Simulation summary

Formula, Theory, Log10 of the tunnelling current at breakdown [A/cm²]
2H-Al3GaN4 drift region with a thickness of 10 µm and a doping level of 8 × 10¹⁵ cm⁻³, Band-to-band tunnelling model with HSE06 gap and PBE momentum matrix elements, -13.1